DFT results

formula  symmetry  theory  ħω_p [eV]  Fermi velocity v$_F$ (rms) [×10⁵ m/s]  resistivity–mean free path product (ρλ) [×10⁻¹⁶ Ω m²]  smallest principal plasma frequency [eV]  Drude plasma energy (maximum over directions) [eV]  ρλ product along the best axis [×10⁻¹⁶ Ω m²]
EuFe$_2$Si$_2$  #139  r2SCAN  2.01  2.05  26.7  1.94  2.15  24.4